We ran DFT (PBEsol) on TiSi<sub>2</sub>C<sub>3</sub> (I-4m2) (biaxial ε<sub>∥</sub> = -0.5%, (001) plane) and found that its calculated smallest valence-to-conduction band gap at the same k-point is 0.747 eV.

When vacancy-ordered double perovskite Rb<sub>2</sub>ZrCl<sub>6</sub> (Fm-3m) is calculated with r²SCANh, the calculated smallest valence-to-conduction band gap at the same k-point is 4.795 eV.

We ran PBE+D4 on 2H-SiC (P63mc) (+1.6% biaxial strain in the (11-20) plane, other dimensions held) and found that its calculated smallest valence-to-conduction band gap at the same k-point is 3.945 eV. Experiment gives unstrained SiC (cubic, F-43m) a smallest direct gap of 6.0 eV (300 K).

When ordered Ga<sub>0.2</sub>Sc<sub>0.8</sub>N (I4/m) is calculated with HSE03, the calculated smallest valence-to-conduction band gap at the same k-point is 2.253 eV.

We ran DFT-LDA on rock salt CaS (Fm-3m) (at 3 GPa) and found that its calculated smallest valence-to-conduction band gap at the same k-point is 2.909 eV. Experimentally, CaS (NaCl type, Fm-3m) at ambient pressure has a smallest direct gap of 5.34 eV (single crystal, 2 K, direct gap at X point).

We ran HSE06+D3(BJ) on a 2D slab of ordered In<sub>0.5</sub>Ga<sub>0.5</sub>S (bilayer, 180° twist, S on top of Ga) and found that its calculated smallest valence-to-conduction band gap at the same k-point is 2.284 eV.

When hawleyite (CdS) (at 1 GPa) is calculated with PBE0, the calculated smallest valence-to-conduction band gap at the same k-point is 2.918 eV. As measured, CdS (sphalerite, F-43m) at ambient pressure has a band gap of 2.42 eV (298 K).

When rock salt RbCl (at 1 GPa) is calculated with PBE+D3(BJ), the calculated smallest valence-to-conduction band gap at the same k-point is 5.059 eV. Experimentally, RbCl (rocksalt, Fm-3m) at ambient pressure has a band gap of 8.2 eV (80 K, direct, Γ15(3/2)-Γ1 interband threshold, optical absorption).

We ran PBE+D3 on a 2D slab of ordered Sn<sub>0.5</sub>Ge<sub>0.5</sub>Se<sub>2</sub> (P2/m) (2-layer) (remark: doubtful: the gap is so narrow that the bands may be crossed or inverted) and found that its calculated smallest valence-to-conduction band gap at the same k-point is 0.319 eV.

We ran hybrid DFT (HSE06) on Sb<sub>2</sub>S<sub>3</sub> (R-3m) ((0001) biaxial strain, ε<sub>∥</sub> = +1.5%, ε<sub>⊥</sub> = 0) and found that its calculated smallest valence-to-conduction band gap at the same k-point is 0.618 eV. Experimentally, unstrained Sb2S3 (Pnma) has a smallest direct gap of 1.72 eV (single crystal, optical absorption).

When ZB GaAs is calculated with PBE0, the calculated smallest valence-to-conduction band gap at the same k-point is 1.931 eV. Experiment gives it a band gap of 1.43 eV (bulk).

We ran DFT-LDA on a 2D slab of Bi<sub>2</sub>SeTe<sub>2</sub> and found that its calculated smallest valence-to-conduction band gap at the same k-point is 1.151 eV.

When AgAuI<sub>2</sub> (P3m1) is calculated with hybrid DFT (HSE06), the calculated smallest valence-to-conduction band gap at the same k-point is 1.298 eV.

When zinc-blende AlAs (F-43m) (at 1 GPa) is calculated with GW (G₀W₀@PBE), the calculated smallest valence-to-conduction band gap at the same k-point is 3.073 eV. When AlAs (zinc blende, F-43m) at ambient pressure is measured, the smallest direct gap is 3.03 eV (300 K).

When hexagonal Na3Sb (P63/mmc) (+2% biaxial strain in the (0001) plane) is calculated with GW (G₀W₀@PBE), the calculated smallest valence-to-conduction band gap at the same k-point is 0.858 eV. Experimentally, Na3Sb (hexagonal, Na3As type, P63/mmc) has a band gap of 1.1 eV (n-type).